Values from experiment

composition, source, unit cell volume [Å³]
"Pt5La (Cu5Ca type, P6/mmm, 6 atoms per cell)", measured, 110